Calculated properties

cubic AlIrRuZr [F-43m, no. 216]
functional: DFT-r2SCAN
gap slope with pressure: 6.1 meV/GPa
computed gap slope with log volume: -1.35 eV
computed least direct gap slope with log volume: -1.53 eV
hydrostatic bulk modulus: 220 GPa

monoclinic TiCu<sub>2</sub>S<sub>3</sub> [C2/m, no. 12]
functional: DFT-r2SCAN
bulk over shear modulus: 2.16
longitudinal sound speed: 4.92 km/s
transverse sound speed: 2.63 km/s
mean sound speed: 2.94 km/s
Debye temperature: 339 K
minimum lattice thermal conductivity: 0.85 W/(m K)